tetragonal Sr2PdGa4Ge3 in P-4m2, #115 | r2SCAN | density 6.11 g/cm³
tetragonal BaPdAuSn2 in P4/nmm, #129 | r2SCAN | electrons per atom (filled shells, Sn 5s) 1.6 | band centre from the Fermi level (filled shells, Sn 5s) -7.34 eV | electrons per atom (filled shells, Sn 5p) 3.0 | band centre from the Fermi level (filled shells, Sn 5p) -2.77 eV
TiV2O6 in Pnnm | HSE06, on the structure from r²SCAN+U, of the electrons alone, at long wavelengths | birefringence 0.055 | refractive index 2.623
monoclinic Ba2CaLaS4 in P2/m, #10 | r²SCAN+rVV10 (remark: metallic, and in good metals electrons carry most of the heat) | bulk over shear modulus 1.74 | longitudinal sound speed 4.92 km/s | transverse sound speed 2.81 km/s | mean sound speed 3.12 km/s | Debye temperature 306 K | minimum lattice thermal conductivity 0.64 W/(m K)